First-principles data

Task: estimate the r2SCAN meta-GGA result for Ca2Mn5Sn3 (I4/mmm).
Answer: enthalpy of formation -0.3 eV/atom